crystal  space group  theory  result
monoclinic La2MgPdO6  P2_1/c  DFT-r2SCAN  elastic constant (C11) 265 GPa; elastic constant (C12) 124 GPa; elastic constant (C13) 111 GPa; elastic constant (C22) 206 GPa; elastic constant (C23) 84.9 GPa; elastic constant (C33) 279 GPa
tetragonal PtScTaO6  P4_2nm  DFT-r2SCAN  elastic constant (C11) 270 GPa; elastic constant (C12) 205 GPa; elastic constant (C13) 173 GPa; elastic constant (C33) 442 GPa; elastic constant (C44) 92.0 GPa; elastic constant (C66) 212 GPa
BaPtBiSb  Cmcm  r2SCAN+rVV10  elastic constant (C44) 18.4 GPa; elastic constant (C55) 26.9 GPa; elastic constant (C66) 25.5 GPa
tetragonal ScZrCoRu  P4mm  DFT-r2SCAN  elastic constant (C11) 284 GPa; elastic constant (C12) 71.9 GPa; elastic constant (C13) 81.7 GPa; elastic constant (C33) 231 GPa; elastic constant (C44) 63.9 GPa; elastic constant (C66) 64.8 GPa
tetragonal Y2CuZn3Al4  P-4m2  DFT-r2SCAN  elastic constant (C11) 154 GPa; elastic constant (C12) 42.1 GPa; elastic constant (C13) 68.0 GPa; elastic constant (C33) 137 GPa; elastic constant (C44) 49.0 GPa; elastic constant (C66) 52.9 GPa
monoclinic ScHf2TiP4  P2/m  DFT-r2SCAN  elastic constant (C46) 35.0 GPa
monoclinic MnFe(PO4)2  P2_1/m  r2SCAN+U  elastic constant (C11) 126 GPa; elastic constant (C12) 10.7 GPa; elastic constant (C13) 39.3 GPa; elastic constant (C22) 172 GPa; elastic constant (C23) -0.6 GPa; elastic constant (C33) 153 GPa
Pd6PtZn  Fm-3m  DFT-r2SCAN  elastic constant (C11) 232 GPa; elastic constant (C12) 173 GPa; elastic constant (C44) 78.0 GPa
monoclinic CoNi2  C2/c  DFT-r2SCAN  elastic constant (C11) 410 GPa; elastic constant (C12) 161 GPa; elastic constant (C13) 110 GPa; elastic constant (C22) 362 GPa; elastic constant (C23) 125 GPa; elastic constant (C33) 426 GPa
Ca2YSbO6  Pc  DFT-r2SCAN  elastic constant (C11) 232 GPa; elastic constant (C12) 98.4 GPa; elastic constant (C13) 83.1 GPa; elastic constant (C22) 270 GPa; elastic constant (C23) 86.5 GPa; elastic constant (C33) 202 GPa
CdCON2H4Cl2  P-1  r2SCAN+rVV10  elastic constant (C11) 38.5 GPa; elastic constant (C12) 14.5 GPa; elastic constant (C13) 13.6 GPa; elastic constant (C22) 50.1 GPa; elastic constant (C23) 19.5 GPa; elastic constant (C33) 33.4 GPa
IrPd2Al8  C2/m  DFT-r2SCAN  elastic constant (C44) 68.5 GPa; elastic constant (C55) 63.1 GPa; elastic constant (C66) 39.2 GPa; elastic constant (C15) 3.2 GPa; elastic constant (C25) 9.4 GPa; elastic constant (C35) 1.0 GPa
triclinic EuHP4O12  P-1  DFT-r2SCAN  elastic constant (C24) -2.9 GPa; elastic constant (C25) -7.0 GPa; elastic constant (C26) 5.2 GPa; elastic constant (C34) -7.2 GPa; elastic constant (C35) -10.2 GPa; elastic constant (C36) -1.0 GPa
tetragonal Mg4MnPd5  P4/mmm  DFT-r2SCAN  elastic constant (C11) 179 GPa; elastic constant (C12) 56.1 GPa; elastic constant (C13) 95.5 GPa; elastic constant (C33) 140 GPa; elastic constant (C44) 72.0 GPa; elastic constant (C66) 49.5 GPa
orthorhombic V3Rh2Ir3  Immm  DFT-r2SCAN  elastic constant (C11) 419 GPa; elastic constant (C12) 258 GPa; elastic constant (C13) 220 GPa; elastic constant (C22) 365 GPa; elastic constant (C23) 200 GPa; elastic constant (C33) 421 GPa
tetragonal BaSrMnO4  I4mm  r2SCAN+U and HSE06  elastic constant (C11) 232 GPa; elastic constant (C12) 81.8 GPa; elastic constant (C13) 66.0 GPa; elastic constant (C33) 182 GPa; elastic constant (C44) 51.5 GPa; elastic constant (C66) 99.7 GPa
HfNi8  I4/mmm  DFT-r2SCAN  elastic constant (C11) 347 GPa; elastic constant (C12) 102 GPa; elastic constant (C13) 166 GPa; elastic constant (C33) 288 GPa; elastic constant (C44) 126 GPa; elastic constant (C66) 55.3 GPa
orthorhombic Zn2Ti2SnO7  Cmcm  DFT-r2SCAN  elastic constant (C44) 28.6 GPa; elastic constant (C55) 48.5 GPa; elastic constant (C66) 37.8 GPa
tetragonal TiNi4Al3  P4/mmm  DFT-r2SCAN  elastic constant (C11) 311 GPa; elastic constant (C12) 73.2 GPa; elastic constant (C13) 148 GPa; elastic constant (C33) 236 GPa; elastic constant (C44) 120 GPa; elastic constant (C66) 48.8 GPa
BiGaTe  Pm  r2SCAN+rVV10  elastic constant (C11) 50.7 GPa; elastic constant (C12) 17.2 GPa; elastic constant (C13) 8.2 GPa; elastic constant (C22) 67.6 GPa; elastic constant (C23) 10.1 GPa; elastic constant (C33) 28.1 GPa
rhombohedral YInTeSe  R3m  r2SCAN+rVV10 and r2SCAN  elastic constant (C11) 59.6 GPa; elastic constant (C12) 20.4 GPa; elastic constant (C13) 20.1 GPa; elastic constant (C33) 50.0 GPa; elastic constant (C44) 14.6 GPa; elastic constant (C14) -1.8 GPa
monoclinic KCrP2S7  C2  DFT-r2SCAN  elastic constant (C44) 4.8 GPa; elastic constant (C55) 6.1 GPa; elastic constant (C66) 20.9 GPa; elastic constant (C15) 3.2 GPa; elastic constant (C25) -2.1 GPa; elastic constant (C35) 0.0 GPa
orthorhombic Nb4AuAl  Cmmm  DFT-r2SCAN  elastic constant (C11) 220 GPa; elastic constant (C12) 148 GPa; elastic constant (C13) 125 GPa; elastic constant (C22) 258 GPa; elastic constant (C23) 134 GPa; elastic constant (C33) 231 GPa
orthorhombic TiZn  Pmma  DFT-r2SCAN  elastic constant (C44) 33.6 GPa; elastic constant (C55) 47.4 GPa; elastic constant (C66) 74.1 GPa